DFT results

crystal & method & remark & result \\
\hline
PbHfO3/LaInO3 on LaInO3(001) & a dielectric-dependent hybrid+SOC & this method failed a lab check: barrier for electrons & CBO (LaInO3 − PbHfO3) 0.796 eV \\
In0.125Ga0.875As0.625Sb0.375/In0.3125Al0.6875As0.5Sb0.5 heterojunction, pseudomorphic on InP(001) & HSE06+SOC & - & CBO (In0.3125Al0.6875As0.5Sb0.5 − In0.125Ga0.875As0.625Sb0.375) 0.674 eV; VBO (In0.125Ga0.875As0.625Sb0.375 − In0.3125Al0.6875As0.5Sb0.5) 0.124 eV; computed energy gap of In0.125Ga0.875As0.625Sb0.375 0.596 eV; computed energy gap of In0.3125Al0.6875As0.5Sb0.5 1.39 eV \\